Calculated properties

HSE06 gives LiCrGeO4 [P-4m2] a largest atomic moment of 2.40 μB, a magnetisation of 0.00 T and a lead of parallel spins over the best other order of -38 meV per magnetic atom. HSE06 predicts that tetragonal CrNiF6 [I4/m] has a largest atomic moment of 1.77 μB, a magnetisation of 0.44 T and a lead of parallel spins over the best other order of 2 meV per magnetic atom. r2SCAN+rVV10 gives Ni5V2O10F2 [C2] (remark: the magnetic order is undecided) a largest atomic moment of 1.63 μB, a magnetisation of 0.12 T and a lead of parallel spins over the best other order of -18 meV per magnetic atom. r2SCAN predicts that Ba3CoFe2O9 [R-3m] has a largest atomic moment of 2.92 μB, a magnetisation of 0.43 T, a size of the spin polarisation at Fermi level of 100 % and a lead of parallel spins over the best other order of 46.5 meV per magnetic atom. r2SCAN gives trigonal Be7NiRe2V2 [P-3m1] a largest atomic moment of 0.69 μB, a magnetisation of 0.00 T, a size of the spin polarisation at Fermi level of 0.0 % and a lead of parallel spins over the best other order of -2 meV per magnetic atom. r2SCAN gives tetragonal Pd4Nd8Ba3NaO20 [I4] (remark: 4f moments left out; the magnetic order is undecided) a largest atomic moment of 0.09 μB, a magnetisation of 0.02 T, a size of the spin polarisation at Fermi level of 83 % and a lead of parallel spins over the best other order of 5 meV per magnetic atom. r2SCAN+U predicts that monoclinic MnO3H2 [Cm] has a largest atomic moment of 2.56 μB, a magnetisation of 0.00 T and a lead of parallel spins over the best other order of -2 meV per magnetic atom. r2SCAN predicts that beta-Cu2P2O7 [C2/m] has a largest atomic moment of 0.71 μB, a magnetisation of 0.00 T and a lead of parallel spins over the best other order of -21 meV per magnetic atom. r2SCAN+U gives Mn3VO6 [P1] a largest atomic moment of 4.08 μB, a magnetisation of 0.44 T and a lead of parallel spins over the best other order of -9.9 meV per magnetic atom. r2SCAN gives monoclinic Mn4Cu2Te5 [C2] a largest atomic moment of 4.31 μB, a magnetisation of 0.00 T and a lead of parallel spins over the best other order of -106.1 meV per magnetic atom. PBE predicts that monoclinic MnLa2NaO6 [P21/c] has a largest atomic moment of 1.80 μB, a magnetisation of 0.18 T, a size of the spin polarisation at Fermi level of 100 % and a lead of parallel spins over the best other order of 9 meV per magnetic atom. r2SCAN+U gives orthorhombic Co4CaO5 [Pbcn] a largest atomic moment of 2.46 μB, a magnetisation of 0.00 T and a lead of parallel spins over the best other order of -43 meV per magnetic atom. r2SCAN gives tetragonal RuMnBaP2 [P4/mmm] a largest atomic moment of 3.70 μB, a magnetisation of 0.00 T, a size of the spin polarisation at Fermi level of 0.0 % and a lead of parallel spins over the best other order of -503 meV per magnetic atom. r2SCAN predicts that tetragonal Mn2LiN2 [I4/mmm] has a largest atomic moment of 3.33 μB, a magnetisation of 0.00 T, a size of the spin polarisation at Fermi level of 0.0 % and a lead of parallel spins over the best other order of -214 meV per magnetic atom. r2SCAN gives cubic Sn3Ce [Pm-3m] (remark: the magnetic order is undecided) a largest atomic moment of 0.94 μB, a magnetisation of 0.11 T, a size of the spin polarisation at Fermi level of 10 % and a lead of parallel spins over the best other order of 0.8 meV per magnetic atom. r2SCAN gives Lu2Rh2O7 [Fd-3m] a largest atomic moment of 0.55 μB, a magnetisation of 0.19 T, a size of the spin polarisation at Fermi level of 100 % and a lead of parallel spins over the best other order of 21 meV per magnetic atom.